DFT results

According to r2SCAN+D3(BJ), YInSe3 (R3c, No. 161) has a hole conductivity effective mass (directional harmonic mean) of 0.751 m_0. According to r2SCAN with HSE06 band edges, O_i in ordered Mg0.75Hg0.25O (Cmmm, No. 65) (remark: further charges may be stable) has a N_unpaired (q = 0) of 0.00, a N_unpaired (q = -1) of 1 and a N_unpaired (q = -2) of 0.00.